Computed values

formula  symmetry  system  functional  remark  result
PbSnF8  C2/m  -  r2SCAN meta-GGA  -  volume 15 A^3/atom
antifluorite Rb2Se  -  biaxially strained by -1.5% in the (001) plane  DFT (PBEsol)  -  lowest Γ-point phonon frequency excluding acoustic modes (imaginary reported as negative) 78.10 cm-1
CoPdGeSi  P21  -  DFT (PBE)  doubtful: it includes the strain energy of another functional's geometry  enthalpy of formation -0.2 eV per atom
K2PdC2  P-3m1  +0.5% [0001] uniaxial strain  DFT (PBEsol)  -  lowest Γ-point phonon frequency excluding acoustic modes (imaginary reported as negative) 52.91 cm-1; κL perpendicular to c at room temperature 1.912 W/m·K
3R-MoSe2  -  ultrathin sheet, 1L  MACE-MPA-0+D3(BJ) (machine-learned potential)  -  energy of cleavage 0.5 J/m^2
K2AcNb2O7  I4/mmm  -  r2SCAN meta-GGA  -  enthalpy of formation -3.0 eV per atom
Li4Ba3As4 (110)  Immm  -  r²SCAN+rVV10  -  surface formation energy 0.7 J/m^2
La2Ti4O11  C2/m  -  r²SCAN+U  -  calculated direct band gap 2.96 eV